First-principles data

Calculations on triclinic C22H26CdCl2N6O12 (space group P-1, no. 2) with r²SCAN+rVV10 yield an average volume per atom of 9.4 A^3/atom. With r²SCAN, we obtain for tetragonal MnN5Zr3 (space group P4/m, no. 83) an average volume per atom of 13.2 A^3/atom. Calculations on tetragonal Ag12In3Sn (space group P4/mmm, no. 123) with vdW-DF yield an average volume per atom of 20.8 A^3/atom. Calculations on monoclinic S6Sm2TbTl3 (space group C2/m, no. 12) with r²SCAN+rVV10 yield an average volume per atom of 26.5 A^3/atom. With MACE-MPA-0 (machine-learned potential), we obtain for tetragonal Al4BaPbS8 (space group P422, no. 89) (+1.5% biaxial strain parallel to (100)) an average volume per atom of 25.4 A^3/atom. Calculations on rhombohedral FeNb3Ti2 (space group R-3m, no. 166) with MS1 yield an average volume per atom of 16.9 A^3/atom. Calculations on Hf2FeCoAl8 (space group I4/mmm) with HSE06 yield an average volume per atom of 15.4 A^3/atom. With r²SCAN, we obtain for PmB4 (space group P4/mbm) an average volume per atom of 10.6 A^3/atom.